First-principles data

| Formula | Symmetry | Method | Result |
|---|---|---|---|
| rhombohedral Cd3Mg2S2Se3 | R3m | BEEF-vdW | unit cell volume (hexagonal axes) 825.6 Å³; number of formula units Z 3 |
| tetragonal Al4In2CdLa | P4/mmm | PET-OMAD-S (machine-learned potential) | unit cell volume (Z = 1) 183.6 Å³ |
| tetragonal Al10Ag3Na4Si4 | I4/mmm | r2SCAN meta-GGA | unit cell volume (Z = 2) 827.4 Å³ |
| monoclinic InNi2Sb3 | P2_1 | r²SCAN+rVV10 | unit cell volume (Z = 2) 247.9 Å³ |